optB86b-vdW run on Li5AgH4At2 in C222 finished: average electron effective mass = 0.69 mₑ
DFT-r2SCAN run on AcGaAlH in P3m1 finished: average electron effective mass = 0.34 mₑ
r²SCAN+rVV10 run on C6H9ClN4O5 in P-1 finished: average electron effective mass = 4.80 mₑ
DFT-PBEsol run on Fr2NaLiSe2 in P-4m2 finished: average electron effective mass = 0.19 mₑ
r²SCAN+rVV10 run on C10H20N4O4S in P-1 finished: average electron effective mass = 17.00 mₑ
DFT-r2SCAN run on Cs2KRhH6 in Fm-3m finished: average electron effective mass = 0.85 mₑ
DFT-r2SCAN run on CsLi2P in R-3m finished: average electron effective mass = 0.30 mₑ
DFT-r2SCAN run on TlYV2O8 in I-4m2 finished: average electron effective mass = 1.50 mₑ
DFT-r2SCAN run on CuMn2InS4 in I-42m finished: average electron effective mass = 0.35 mₑ
LDA (VWN) run on NaCaP in F-43m finished: average electron effective mass = 0.69 mₑ
r²SCAN+D4 run on Li2RbPSeS3 in Cm finished: average electron effective mass = 0.63 mₑ
vdW-DF2 run on K2CaTiS4 in P2/m finished: average electron effective mass = 0.85 mₑ